[r²SCAN+rVV10] tetragonal KNaCdTe2 [I-4m2, No. 119]: average volume per atom = 33.0 Å^3/atom